SrGa2Al2 (space group I4/mmm, tetragonal) by r2SCAN meta-GGA → hull distance 68 meV atom⁻¹, crystal binding energy relative to isolated atoms 3.30 eV atom⁻¹, total DOS at the Fermi energy 0.22 per eV per atom, band value of the electronic specific heat coefficient 2.60 mJ/(mol K²), ρ_calc 4.29 g/cm3
V12PdPt3 (space group Pmmm, orthorhombic) by r2SCAN meta-GGA → hull distance 22 meV atom⁻¹, crystal binding energy relative to isolated atoms 5.23 eV atom⁻¹, total DOS at the Fermi energy 1.05 per eV per atom, band value of the electronic specific heat coefficient 39.8 mJ/(mol K²), ρ_calc 9.83 g/cm3, energy of formation including the spin-orbit interaction -0.416 eV atom⁻¹
SrAu2GaAl (space group P4/nmm, tetragonal) by r2SCAN meta-GGA → hull distance 14 meV atom⁻¹, crystal binding energy relative to isolated atoms 3.68 eV atom⁻¹, total DOS at the Fermi energy 0.46 per eV per atom, band value of the electronic specific heat coefficient 5.40 mJ/(mol K²), ρ_calc 9.01 g/cm3, energy of formation including the spin-orbit interaction -0.687 eV atom⁻¹
Ta4Fe3 (space group P6/mmm, hexagonal) by r2SCAN meta-GGA → hull distance 17 meV atom⁻¹, crystal binding energy relative to isolated atoms 6.61 eV atom⁻¹, total DOS at the Fermi energy 0.72 per eV per atom, band value of the electronic specific heat coefficient 11.97 mJ/(mol K²), ρ_calc 14.12 g/cm3, energy of formation including the spin-orbit interaction -0.073 eV atom⁻¹
CrCo2GaC (space group P4/mmm, tetragonal) by r2SCAN meta-GGA → hull distance 90 meV atom⁻¹, crystal binding energy relative to isolated atoms 4.67 eV atom⁻¹, total DOS at the Fermi energy 0.59 per eV per atom, band value of the electronic specific heat coefficient 7.00 mJ/(mol K²), ρ_calc 7.71 g/cm3
Rh2TaGe (space group I4/mmm, tetragonal) by r2SCAN meta-GGA → hull distance 70 meV atom⁻¹, crystal binding energy relative to isolated atoms 6.23 eV atom⁻¹, total DOS at the Fermi energy 0.52 per eV per atom, band value of the electronic specific heat coefficient 4.88 mJ/(mol K²), ρ_calc 12.97 g/cm3, energy of formation including the spin-orbit interaction -0.545 eV atom⁻¹
MgPtGa4 (space group Cmcm, orthorhombic) by r2SCAN meta-GGA → hull distance 46 meV atom⁻¹, crystal binding energy relative to isolated atoms 3.50 eV atom⁻¹, total DOS at the Fermi energy 0.26 per eV per atom, band value of the electronic specific heat coefficient 3.66 mJ/(mol K²), ρ_calc 7.86 g/cm3, energy of formation including the spin-orbit interaction -0.373 eV atom⁻¹
Zr2MnZn (space group P4/mmm, tetragonal) by r2SCAN meta-GGA → hull distance 72 meV atom⁻¹, crystal binding energy relative to isolated atoms 4.17 eV atom⁻¹, total DOS at the Fermi energy 0.74 per eV per atom, band value of the electronic specific heat coefficient 7.00 mJ/(mol K²), ρ_calc 6.75 g/cm3
Ti4Bi2N (space group I4/mmm) by r2SCAN meta-GGA → hull distance 68 meV atom⁻¹, crystal binding energy relative to isolated atoms 4.71 eV atom⁻¹, total DOS at the Fermi energy 0.53 per eV per atom, band value of the electronic specific heat coefficient 8.68 mJ/(mol K²), ρ_calc 8.00 g/cm3, energy of formation including the spin-orbit interaction -0.675 eV atom⁻¹
Hf3ZnAl2 (space group P4/mmm, tetragonal) by r2SCAN meta-GGA → hull distance 94 meV atom⁻¹, crystal binding energy relative to isolated atoms 4.94 eV atom⁻¹, total DOS at the Fermi energy 0.82 per eV per atom, band value of the electronic specific heat coefficient 11.58 mJ/(mol K²), ρ_calc 9.91 g/cm3, energy of formation including the spin-orbit interaction -0.318 eV atom⁻¹
Y2MnPt7P3 (space group I-4m2, tetragonal) by r2SCAN meta-GGA → hull distance 0.0 meV atom⁻¹, crystal binding energy relative to isolated atoms 5.79 eV atom⁻¹, total DOS at the Fermi energy 0.36 per eV per atom, band value of the electronic specific heat coefficient 11.0 mJ/(mol K²), ρ_calc 12.85 g/cm3, energy of formation including the spin-orbit interaction -1.040 eV atom⁻¹
TiW7 (space group Im-3m, cubic) by r2SCAN meta-GGA → hull distance 7 meV atom⁻¹, crystal binding energy relative to isolated atoms 7.62 eV atom⁻¹, total DOS at the Fermi energy 0.31 per eV per atom, band value of the electronic specific heat coefficient 5.92 mJ/(mol K²), ρ_calc 17.51 g/cm3, energy of formation including the spin-orbit interaction -0.050 eV atom⁻¹
CrFeP2 (space group Pmc2_1, orthorhombic) by r2SCAN meta-GGA → hull distance 40 meV atom⁻¹, crystal binding energy relative to isolated atoms 4.20 eV atom⁻¹, total DOS at the Fermi energy 0.14 per eV per atom, band value of the electronic specific heat coefficient 1.32 mJ/(mol K²), ρ_calc 5.87 g/cm3
Y6GeS4 (space group Cmcm) by r2SCAN meta-GGA → hull distance 24 meV atom⁻¹, crystal binding energy relative to isolated atoms 5.55 eV atom⁻¹, total DOS at the Fermi energy 0.44 per eV per atom, band value of the electronic specific heat coefficient 11.4 mJ/(mol K²), ρ_calc 4.86 g/cm3
Ta6RuRh5 (space group Immm, orthorhombic) by r2SCAN meta-GGA → hull distance 46 meV atom⁻¹, crystal binding energy relative to isolated atoms 7.23 eV atom⁻¹, total DOS at the Fermi energy 0.76 per eV per atom, band value of the electronic specific heat coefficient 21.5 mJ/(mol K²), ρ_calc 15.05 g/cm3, energy of formation including the spin-orbit interaction -0.468 eV atom⁻¹
In2Ga17 (space group R-3m, rhombohedral) by r2SCAN meta-GGA → hull distance 129 meV atom⁻¹, crystal binding energy relative to isolated atoms 2.66 eV atom⁻¹, total DOS at the Fermi energy 0.38 per eV per atom, band value of the electronic specific heat coefficient 16.9 mJ/(mol K²), ρ_calc 6.36 g/cm3
La3AuN (space group Ima2, orthorhombic) by r2SCAN+rVV10 → hull distance 20 meV atom⁻¹, crystal binding energy relative to isolated atoms 5.28 eV atom⁻¹, total DOS at the Fermi energy 0.65 per eV per atom, band value of the electronic specific heat coefficient 7.65 mJ/(mol K²), ρ_calc 8.21 g/cm3, energy of formation including the spin-orbit interaction -1.039 eV atom⁻¹
Fe2Pd5 (space group C2/c, monoclinic) by r2SCAN meta-GGA → hull distance 31 meV atom⁻¹, crystal binding energy relative to isolated atoms 4.39 eV atom⁻¹, total DOS at the Fermi energy 0.62 per eV per atom, band value of the electronic specific heat coefficient 10.22 mJ/(mol K²), ρ_calc 10.61 g/cm3
FeSbAs (space group P2_1/c, monoclinic) by r2SCAN meta-GGA → hull distance 47 meV atom⁻¹, crystal binding energy relative to isolated atoms 3.38 eV atom⁻¹, total DOS at the Fermi energy 0.16 per eV per atom, band value of the electronic specific heat coefficient 1.11 mJ/(mol K²), ρ_calc 7.59 g/cm3, energy of formation including the spin-orbit interaction -0.023 eV atom⁻¹
LaMg4Ga2 (space group P4_2/mnm, tetragonal) by r2SCAN meta-GGA → hull distance 37 meV atom⁻¹, crystal binding energy relative to isolated atoms 2.69 eV atom⁻¹, total DOS at the Fermi energy 0.53 per eV per atom, band value of the electronic specific heat coefficient 8.75 mJ/(mol K²), ρ_calc 3.91 g/cm3
Cu3Zn2Al (space group Cmmm, orthorhombic) by r2SCAN meta-GGA → hull distance 13 meV atom⁻¹, crystal binding energy relative to isolated atoms 3.20 eV atom⁻¹, total DOS at the Fermi energy 0.20 per eV per atom, band value of the electronic specific heat coefficient 2.76 mJ/(mol K²), ρ_calc 7.67 g/cm3
Am2O2Cl (space group P-3m1, trigonal) by r2SCAN meta-GGA → hull distance 0.0 meV atom⁻¹, crystal binding energy relative to isolated atoms 5.34 eV atom⁻¹, total DOS at the Fermi energy 1.15 per eV per atom, band value of the electronic specific heat coefficient 13.55 mJ/(mol K²), ρ_calc 9.44 g/cm3, energy of formation including the spin-orbit interaction -3.059 eV atom⁻¹
Ca11SnSb9 (space group Iba2, orthorhombic) by r2SCAN+rVV10 → hull distance 2 meV atom⁻¹, crystal binding energy relative to isolated atoms 3.65 eV atom⁻¹, total DOS at the Fermi energy 0.32 per eV per atom, band value of the electronic specific heat coefficient 15.8 mJ/(mol K²), ρ_calc 4.42 g/cm3, energy of formation including the spin-orbit interaction -1.122 eV atom⁻¹
Nb4Ni (space group Fmmm, orthorhombic) by r2SCAN meta-GGA → hull distance 59 meV atom⁻¹, crystal binding energy relative to isolated atoms 6.12 eV atom⁻¹, total DOS at the Fermi energy 0.96 per eV per atom, band value of the electronic specific heat coefficient 11.25 mJ/(mol K²), ρ_calc 8.68 g/cm3
IrCu3Zn4 (space group Pmma, orthorhombic) by r2SCAN meta-GGA → hull distance 42 meV atom⁻¹, crystal binding energy relative to isolated atoms 3.23 eV atom⁻¹, total DOS at the Fermi energy 0.33 per eV per atom, band value of the electronic specific heat coefficient 6.24 mJ/(mol K²), ρ_calc 10.42 g/cm3, energy of formation including the spin-orbit interaction -0.141 eV atom⁻¹
CoNi8Rh4 (space group C2/m, monoclinic) by r2SCAN meta-GGA → hull distance 7 meV atom⁻¹, crystal binding energy relative to isolated atoms 4.90 eV atom⁻¹, total DOS at the Fermi energy 0.93 per eV per atom, band value of the electronic specific heat coefficient 28.5 mJ/(mol K²), ρ_calc 10.21 g/cm3
ZrI2Br (space group Ama2, orthorhombic) by r2SCAN+rVV10 → hull distance 10 meV atom⁻¹, crystal binding energy relative to isolated atoms 3.85 eV atom⁻¹, total DOS at the Fermi energy 0.14 per eV per atom, band value of the electronic specific heat coefficient 1.28 mJ/(mol K²), ρ_calc 4.90 g/cm3, energy of formation including the spin-orbit interaction -1.248 eV atom⁻¹
ordered Zr0.5Ti0.5Co2 (space group F-43m, cubic) by r2SCAN meta-GGA → hull distance 63 meV atom⁻¹, crystal binding energy relative to isolated atoms 5.10 eV atom⁻¹, total DOS at the Fermi energy 0.62 per eV per atom, band value of the electronic specific heat coefficient 4.38 mJ/(mol K²), ρ_calc 7.83 g/cm3
SrIrPdGaSn (space group P4/nmm, tetragonal) by r2SCAN meta-GGA → hull distance 47 meV atom⁻¹, crystal binding energy relative to isolated atoms 4.49 eV atom⁻¹, total DOS at the Fermi energy 0.53 per eV per atom, band value of the electronic specific heat coefficient 6.25 mJ/(mol K²), ρ_calc 8.99 g/cm3, energy of formation including the spin-orbit interaction -0.649 eV atom⁻¹
Hf6CoRu5 (space group Immm) by r2SCAN meta-GGA → hull distance 19 meV atom⁻¹, crystal binding energy relative to isolated atoms 6.97 eV atom⁻¹, total DOS at the Fermi energy 0.36 per eV per atom, band value of the electronic specific heat coefficient 10.2 mJ/(mol K²), ρ_calc 13.51 g/cm3, energy of formation including the spin-orbit interaction -0.780 eV atom⁻¹
NiPd12Cu6 (space group R-3, rhombohedral) by r2SCAN meta-GGA → hull distance 26 meV atom⁻¹, crystal binding energy relative to isolated atoms 4.12 eV atom⁻¹, total DOS at the Fermi energy 0.77 per eV per atom, band value of the electronic specific heat coefficient 34.6 mJ/(mol K²), ρ_calc 10.9 g/cm3
MgAg3In3 (space group R-3, rhombohedral) by r2SCAN meta-GGA → hull distance 26 meV atom⁻¹, crystal binding energy relative to isolated atoms 2.59 eV atom⁻¹, total DOS at the Fermi energy 0.24 per eV per atom, band value of the electronic specific heat coefficient 3.99 mJ/(mol K²), ρ_calc 7.40 g/cm3